Computed values

Compound  Method  Remark  Result
cubic SiGe(110) on orthorhombic Sr2Nb2O7(010), lattice match 2  r²SCAN+rVV10  -  work of separation 0.499 J/m²; shortest distance across 1.71 Å; interface dipole 0.951 eV
cubic BaF2(110) on rock-salt MgO(100)  r²SCAN+rVV10  -  work of separation 0.564 J/m²; shortest distance across 2.29 Å; interface dipole -1.75 eV
fcc Ag(100) on tetragonal Y2BiO2(001), lattice match 3  r²SCAN+rVV10  -  work of separation 2.25 J/m²; shortest distance across 2.91 Å; contact potential 0.237 eV
Pt(111) on rock salt-structured KBr(110)  r²SCAN+rVV10  this method failed a lab check: a work of adhesion's change between two substrates  work of separation 0.60 J/m²; work of adhesion (at most twice the metal's surface energy) 0.60 J/m²; contact angle 136 degrees
P6/mmm ThNi2(0001) on Pnnm Ti2Se(100)  r²SCAN+rVV10  -  work of separation 3.93 J/m²; shortest distance across 2.29 Å; contact potential 0.93 eV
cubic YP(100) on tetragonal TaMoN(001), lattice match 2  r²SCAN+rVV10  -  work of separation 1.19 J/m²; shortest distance across 2.68 Å; contact potential 1.37 eV
CsCl-type LiTl(100) on tetragonal WSi2(001), lattice match 2  r²SCAN+rVV10  -  work of separation 1.80 J/m²; shortest distance across 2.43 Å; contact potential -1.67 eV
Pnma NdGaO3(001) on Pm-3m SrTiO3(110)  r²SCAN+rVV10  -  work of separation 3.18 J/m²; shortest distance across 1.96 Å; interface dipole 0.240 eV